Simulation summary

At the r2SCAN level, SrCuSF (P4/nmm) shows a bulk modulus of 74 GPa.
At the r2SCAN+rVV10 level, Na8SnSb4 (Fd-3m) shows a bulk modulus of 22 GPa.
According to r2SCAN, the Hf-Ti-Mo-Pt compound HfTiMoPt (F-43m) has a bulk modulus of 196 GPa.
According to r2SCAN, the Sr-Pd-Ag compound Sr2PdAg (P2_1/m) has a bulk modulus of 36 GPa.
According to r2SCAN, the Ca-Rh-Ir-Ga compound CaRhIrGa2 (P4/nmm) has a bulk modulus of 125 GPa.
At the r2SCAN level, antiperovskite Ca3SnO shows a bulk modulus of 60 GPa.
According to PBEsol, NaLiPdZnO4 (P2/m) has a bulk modulus of 109 GPa.
According to r2SCAN+rVV10, C32H36N8O2Tl2 (P-1) has a bulk modulus of 13 GPa.
According to r2SCAN, ZrTa2C3 (zirconium tantalum carbide) (P-3m1) has a bulk modulus of 301 GPa.
According to r2SCAN, SiSe2 (I-42d) has a bulk modulus of 25 GPa.
According to r2SCAN, BaPb2BrF5 (P4/nmm) has a bulk modulus of 42 GPa.
At the PET-OMAD-S (machine-learned potential) level, MgNbPd6 (P4/mmm) shows a bulk modulus of 167 GPa.
At the r2SCAN level, the La-Ag-Zn compound La2AgZn (Fm-3m) shows a bulk modulus of 52 GPa.
At the BEEF-vdW level, the Sr-Mg-Sc compound SrMg4Sc (F-43m) shows a bulk modulus of 34 GPa.
According to r2SCAN, ordered GaAs0.5P0.5 (Pmc2_1) has a bulk modulus of 80 GPa.
According to r2SCAN, the Zr-Pt-Cu compound ZrPt2Cu (P4/mmm) has a bulk modulus of 203 GPa.